DFT results

Crystal, Space group, System, Theory, Surface energy [J m-2]
Rb2WO4, C2/m, "(001) surface, ending in 2 O over W", DFT-r2SCAN, 0.3